Simulation summary

| formula | space group | system | functional | remark | result |
|---|---|---|---|---|---|
| Mg2O5S | C2/m | - | DFT-r2SCAN | - | n-type DOS effective mass 0.51 m_0; CB effective density of states at 300 K 9e+18 cm^-3; splitting between the lowest and second-lowest conduction bands 2.21 eV; mh 5.8 m_0; hole DOS mass mdh 9.1 m_0; valence-band effective DOS at 300 K 6.9e+20 cm^-3 |
| C11H14N2O4 | P2_1 | - | r2SCAN+rVV10 | - | modulus of rigidity (G) 6.4 GPa; Young's modulus 16.6 GPa; Poisson coefficient 0.31; crystal density 1.49 g/cc; bulk modulus (K) 13.8 GPa; AU 2.4 |
| alpha-gallium orthoarsenate | - | interstitial gallium | r2SCAN with HSE06 band edges | further charges may be stable | no-phonon line energy for hole trapping by the defect in charge state +2 3.01 eV; reorganisation energy λ for hole capture by a centre of charge +2 2.16 eV |
| Fe2Ga | Pnma | - | DFT-r2SCAN | - | ΔHf -0.10 eV/atom |